When Nb4VSn2 (R-3m) is calculated with r2SCAN, the unscreened Drude plasma energy is 2.70 eV, the lowest unscreened intraband plasma energy over electric-field directions is 2.44 eV, the lowest volume plasmon energy Ep is 18.69 eV, the fraction of incident sunlight absorbed by an opaque specimen is 44 %, the visible light transmission (VLT) through a 10 nm film is 18 % and the width of the hyperbolic region is 0.00 eV.

We ran r2SCAN on TiAl2 (Cmmm) and found that its unscreened Drude plasma energy is 3.61 eV, its lowest unscreened intraband plasma energy over electric-field directions is 3.11 eV, its lowest volume plasmon energy Ep is 16.77 eV, its fraction of incident sunlight absorbed by an opaque specimen is 43 %, its visible light transmission (VLT) through a 10 nm film is 22 % and its width of the hyperbolic region is 0.00 eV.

When VCr2PtN (P4/mmm) is calculated with r2SCAN, the unscreened Drude plasma energy is 4.18 eV, the lowest volume plasmon energy Ep is 11.84 eV, the fraction of incident sunlight absorbed by an opaque specimen is 42 %, the visible light transmission (VLT) through a 10 nm film is 19 %, the width of the hyperbolic region is 0.00 eV and the average interband ε₂ between 800 and 2500 nm is 31.

When Ti6Ge2Si (P-62m) is calculated with r2SCAN, the unscreened Drude plasma energy is 2.63 eV, the lowest unscreened intraband plasma energy over electric-field directions is 1.67 eV, the lowest volume plasmon energy Ep is 18.16 eV, the quasi-static Q_LSPR (−ε1/ε2) at 633 nm is 0.23, the fraction of incident sunlight absorbed by an opaque specimen is 45 % and the visible light transmission (VLT) through a 10 nm film is 33 %.

We ran r2SCAN on Hf2ZnIn (P4/mmm) and found that its unscreened Drude plasma energy is 4.55 eV, its lowest unscreened intraband plasma energy over electric-field directions is 3.38 eV, its lowest volume plasmon energy Ep is 14.10 eV, its fraction of incident sunlight absorbed by an opaque specimen is 44 %, its visible light transmission (VLT) through a 10 nm film is 31 % and its width of the hyperbolic region is 0.00 eV.

We ran r2SCAN on Sc4C2SbTe (P-6m2) and found that its unscreened Drude plasma energy is 3.68 eV, its lowest unscreened intraband plasma energy over electric-field directions is 0.40 eV, its lowest volume plasmon energy Ep is 6.14 eV, its fraction of incident sunlight absorbed by an opaque specimen is 50 %, its visible light transmission (VLT) through a 10 nm film is 33 % and its width of the hyperbolic region is 0.22 eV.

We ran r2SCAN on AgPoF6 (Fm-3m) and found that its unscreened Drude plasma energy is 2.50 eV, its lowest volume plasmon energy Ep is 2.05 eV, its interband absorption edge is 0.42 eV, its energy width of the transparent range above the plasmon is 3.36 eV, its quasi-static Q_LSPR (−ε1/ε2) at 633 nm is 1.3 and its fraction of incident sunlight absorbed by an opaque specimen is 49 %.

When SrAg2GaS4 (I-42m) is calculated with r2SCAN, the unscreened Drude plasma energy is 2.16 eV, the lowest unscreened intraband plasma energy over electric-field directions is 1.56 eV, the lowest volume plasmon energy Ep is 1.20 eV, the energy width of the transparent range above the plasmon is 0.00 eV, the fraction of incident sunlight absorbed by an opaque specimen is 78 % and the visible light transmission (VLT) through a 10 nm film is 78 %.

When Ca2MgRh2In3 (Cm) is calculated with r2SCAN, the unscreened Drude plasma energy is 4.06 eV, the lowest unscreened intraband plasma energy over electric-field directions is 2.15 eV, the lowest volume plasmon energy Ep is 11.65 eV, the quasi-static Q_LSPR (−ε1/ε2) at 633 nm is 0.48, the fraction of incident sunlight absorbed by an opaque specimen is 38 % and the visible light transmission (VLT) through a 10 nm film is 35 %.

When ScAg2In (P6_3/mmc) is calculated with r2SCAN, the unscreened Drude plasma energy is 4.08 eV, the lowest unscreened intraband plasma energy over electric-field directions is 3.29 eV, the lowest volume plasmon energy Ep is 10.75 eV, the fraction of incident sunlight absorbed by an opaque specimen is 44 %, the visible light transmission (VLT) through a 10 nm film is 26 % and the width of the hyperbolic region is 0.00 eV.

When YAuAl3 (I4mm) is calculated with r2SCAN, the unscreened Drude plasma energy is 4.27 eV, the lowest unscreened intraband plasma energy over electric-field directions is 3.53 eV, the lowest volume plasmon energy Ep is 14.03 eV, the quasi-static Q_LSPR (−ε1/ε2) at 633 nm is 0.06, the fraction of incident sunlight absorbed by an opaque specimen is 40 % and the visible light transmission (VLT) through a 10 nm film is 18 %.

When Ti3Rh4Cu (R-3m) is calculated with r2SCAN, the unscreened Drude plasma energy is 3.10 eV, the lowest unscreened intraband plasma energy over electric-field directions is 2.73 eV, the lowest volume plasmon energy Ep is 10.99 eV, the fraction of incident sunlight absorbed by an opaque specimen is 45 %, the visible light transmission (VLT) through a 10 nm film is 17 % and the width of the hyperbolic region is 0.00 eV.

We ran r2SCAN on Ba3Ag2Zn3 (Cmcm) and found that its unscreened Drude plasma energy is 2.52 eV, its lowest unscreened intraband plasma energy over electric-field directions is 1.98 eV, its lowest volume plasmon energy Ep is 7.51 eV, its quasi-static Q_LSPR (−ε1/ε2) at 633 nm is 1.0, its fraction of incident sunlight absorbed by an opaque specimen is 32 % and its visible light transmission (VLT) through a 10 nm film is 44 %.

When V2MnIr3 (Cmmm) is calculated with r2SCAN, the unscreened Drude plasma energy is 4.73 eV, the lowest unscreened intraband plasma energy over electric-field directions is 3.76 eV, the fraction of incident sunlight absorbed by an opaque specimen is 37 %, the visible light transmission (VLT) through a 10 nm film is 10 %, the width of the hyperbolic region is 0.00 eV and the average interband ε₂ between 800 and 2500 nm is 43.

We ran r2SCAN on Nb2CoB2 (Immm) and found that its unscreened Drude plasma energy is 3.10 eV, its lowest volume plasmon energy Ep is 22.27 eV, its fraction of incident sunlight absorbed by an opaque specimen is 42 %, its visible light transmission (VLT) through a 10 nm film is 22 % and its average interband ε₂ between 800 and 2500 nm is 51.

When BaPt2ZnGa (I-4m2) is calculated with r2SCAN, the unscreened Drude plasma energy is 5.11 eV, the lowest unscreened intraband plasma energy over electric-field directions is 4.50 eV, the lowest volume plasmon energy Ep is 11.75 eV, the quasi-static Q_LSPR (−ε1/ε2) at 633 nm is 0.40, the fraction of incident sunlight absorbed by an opaque specimen is 40 % and the visible light transmission (VLT) through a 10 nm film is 34 %.

When TiCu2Au3 (P4/mmm) is calculated with r2SCAN, the unscreened Drude plasma energy is 5.98 eV, the lowest unscreened intraband plasma energy over electric-field directions is 5.24 eV, the quasi-static Q_LSPR (−ε1/ε2) at 633 nm is 0.48, the fraction of incident sunlight absorbed by an opaque specimen is 32 %, the visible light transmission (VLT) through a 10 nm film is 28 % and the width of the hyperbolic region is 0.00 eV.

When Mg5Ag4 (I4/mmm) is calculated with r2SCAN, the unscreened Drude plasma energy is 7.16 eV, the lowest unscreened intraband plasma energy over electric-field directions is 6.99 eV, the lowest volume plasmon energy Ep is 8.90 eV, the quasi-static Q_LSPR (−ε1/ε2) at 633 nm is 0.62, the fraction of incident sunlight absorbed by an opaque specimen is 21 % and the visible light transmission (VLT) through a 10 nm film is 21 %.

When YRh5As2 (Immm) is calculated with r2SCAN, the unscreened Drude plasma energy is 3.52 eV, the lowest unscreened intraband plasma energy over electric-field directions is 3.22 eV, the lowest volume plasmon energy Ep is 15.08 eV, the quasi-static Q_LSPR (−ε1/ε2) at 633 nm is 0.10, the fraction of incident sunlight absorbed by an opaque specimen is 40 % and the visible light transmission (VLT) through a 10 nm film is 20 %.

We ran r2SCAN on Hf3As (C2/c) and found that its unscreened Drude plasma energy is 1.70 eV, its lowest unscreened intraband plasma energy over electric-field directions is 1.21 eV, its lowest volume plasmon energy Ep is 19.02 eV, its fraction of incident sunlight absorbed by an opaque specimen is 45 %, its visible light transmission (VLT) through a 10 nm film is 25 % and its width of the hyperbolic region is 0.00 eV.

When CaLaSi3 (Cmcm) is calculated with r2SCAN, the unscreened Drude plasma energy is 3.21 eV, the lowest unscreened intraband plasma energy over electric-field directions is 2.36 eV, the lowest volume plasmon energy Ep is 13.92 eV, the quasi-static Q_LSPR (−ε1/ε2) at 633 nm is 0.03, the fraction of incident sunlight absorbed by an opaque specimen is 47 % and the visible light transmission (VLT) through a 10 nm film is 39 %.

When Fe3CuAl4 (P4/mmm) is calculated with r2SCAN, the unscreened Drude plasma energy is 3.26 eV, the lowest unscreened intraband plasma energy over electric-field directions is 2.13 eV, the quasi-static Q_LSPR (−ε1/ε2) at 633 nm is 0.06, the fraction of incident sunlight absorbed by an opaque specimen is 44 %, the visible light transmission (VLT) through a 10 nm film is 27 % and the average interband ε₂ between 800 and 2500 nm is 38.

We ran r2SCAN on ScCo3B2 (P6/mmm) and found that its unscreened Drude plasma energy is 3.04 eV, its lowest volume plasmon energy Ep is 16.05 eV, its quasi-static Q_LSPR (−ε1/ε2) at 633 nm is 0.11, its fraction of incident sunlight absorbed by an opaque specimen is 44 %, its visible light transmission (VLT) through a 10 nm film is 27 % and its average interband ε₂ between 800 and 2500 nm is 36.

When VRh5Zn4 (P4/mmm) is calculated with r2SCAN, the unscreened Drude plasma energy is 4.64 eV, the lowest unscreened intraband plasma energy over electric-field directions is 3.56 eV, the quasi-static Q_LSPR (−ε1/ε2) at 633 nm is 0.08, the fraction of incident sunlight absorbed by an opaque specimen is 39 %, the visible light transmission (VLT) through a 10 nm film is 22 % and the width of the hyperbolic region is 0.00 eV.

When LaPdPtIn (P-3m1) is calculated with r2SCAN, the unscreened Drude plasma energy is 4.49 eV, the lowest unscreened intraband plasma energy over electric-field directions is 3.19 eV, the lowest volume plasmon energy Ep is 11.78 eV, the quasi-static Q_LSPR (−ε1/ε2) at 633 nm is 0.37, the fraction of incident sunlight absorbed by an opaque specimen is 40 % and the visible light transmission (VLT) through a 10 nm film is 43 %.

When Ta5Pd2 (I4/mmm) is calculated with r2SCAN, the unscreened Drude plasma energy is 5.08 eV, the lowest unscreened intraband plasma energy over electric-field directions is 3.02 eV, the lowest volume plasmon energy Ep is 20.59 eV, the fraction of incident sunlight absorbed by an opaque specimen is 39 %, the visible light transmission (VLT) through a 10 nm film is 22 % and the width of the hyperbolic region is 0.00 eV.

When Ba4MnPa3O12 (Im-3m) is calculated with r2SCAN, the unscreened Drude plasma energy is 0.63 eV, the lowest volume plasmon energy Ep is 0.28 eV, the interband absorption edge is 4.83 eV, the energy width of the transparent range above the plasmon is 4.55 eV, the fraction of incident sunlight absorbed by an opaque specimen is 87 % and the visible light transmission (VLT) through a 10 nm film is 94 %.

When Sr3Ag4In4 (Immm) is calculated with r2SCAN, the unscreened Drude plasma energy is 4.58 eV, the lowest unscreened intraband plasma energy over electric-field directions is 3.55 eV, the lowest volume plasmon energy Ep is 10.12 eV, the quasi-static Q_LSPR (−ε1/ε2) at 633 nm is 1.7, the fraction of incident sunlight absorbed by an opaque specimen is 28 % and the visible light transmission (VLT) through a 10 nm film is 49 %.

We ran r2SCAN on Ru4Ga3Ge (Pmmm) and found that its unscreened Drude plasma energy is 6.74 eV, its lowest unscreened intraband plasma energy over electric-field directions is 6.29 eV, its lowest volume plasmon energy Ep is 1.78 eV, its energy width of the transparent range above the plasmon is 0.00 eV, its fraction of incident sunlight absorbed by an opaque specimen is 38 % and its visible light transmission (VLT) through a 10 nm film is 39 %.

When Pd2Zn13 (C2/m) is calculated with r2SCAN, the unscreened Drude plasma energy is 5.85 eV, the lowest unscreened intraband plasma energy over electric-field directions is 4.73 eV, the lowest volume plasmon energy Ep is 13.02 eV, the quasi-static Q_LSPR (−ε1/ε2) at 633 nm is 0.61, the fraction of incident sunlight absorbed by an opaque specimen is 27 % and the visible light transmission (VLT) through a 10 nm film is 17 %.

We ran r2SCAN on Ni5GaSi (P4/mmm) and found that its unscreened Drude plasma energy is 4.07 eV, its lowest unscreened intraband plasma energy over electric-field directions is 3.76 eV, its lowest volume plasmon energy Ep is 17.28 eV, its quasi-static Q_LSPR (−ε1/ε2) at 633 nm is 0.68, its fraction of incident sunlight absorbed by an opaque specimen is 35 % and its visible light transmission (VLT) through a 10 nm film is 27 %.

We ran r2SCAN on Co2Si-type Ni2Ge and found that its unscreened Drude plasma energy is 4.19 eV, its lowest unscreened intraband plasma energy over electric-field directions is 4.01 eV, its lowest volume plasmon energy Ep is 20.31 eV, its quasi-static Q_LSPR (−ε1/ε2) at 633 nm is 0.09, its fraction of incident sunlight absorbed by an opaque specimen is 43 % and its visible light transmission (VLT) through a 10 nm film is 29 %.